Ag1 La2 Mg4 Ru1 (space group Amm2, No. 38) / r2SCAN / real permittivity ε′ at 633 nm -5.2 / imaginary dielectric function ε2(633 nm) 18
Cl1 F1 Rb1 Tl1 (space group P3m1, No. 156) / HSE06 / theoretical minimum direct band gap 4.74 eV / theoretical band-gap energy (incl. SOC) 4.43 eV / theoretical min. direct gap (incl. SOC) 4.52 eV
Ca1 La4 P5 (space group Immm, No. 71) / r2SCAN+rVV10 / stiffness matrix element C44 23.8 GPa / stiffness matrix element C55 54.9 GPa / stiffness matrix element C66 25.0 GPa
K/AlP (001) metal-semiconductor junction / r2SCAN with HSE06 band edges (remark: this method failed a lab check: a barrier's change between two contacts on one III–V crystal; this method failed a lab check: a barrier's change between two nitrides or other such compounds on Si or Ge) / n-type SBH 0.248 eV / p-type SBH 2.01 eV
Ba1 Cd1 Se2 (space group Pnma, No. 62), Se vacancy / the study of a defect in DD-RSH-CAM (with r2SCAN+rVV10's lattice and size correction) / deepest defect level from the nearest band edge (DD-RSH-CAM) 0.81 eV / DD-RSH-CAM depth of the anion-vacancy donor level below the CBM 0.81 eV
SrLa5In4 (space group P4/mmm) / r2SCAN / Js 0.043 T / degree of spin polarisation at the Fermi energy -6 %
NaBa3SbO6 (space group R-3c) / r2SCAN / Fröhlich α (electrons) 2.23 / Eb (electron polaron) 120 meV / electron polaron effective mass 0.68 m0 / αh 5.45 / binding energy E_pol of a hole polaron 308 meV / average ħω_LO 52 meV
Pt1 S8 Sn2 Zr1 (space group P3m1, No. 156) / r2SCAN+rVV10 / theoretical band gap Eg 0.89 eV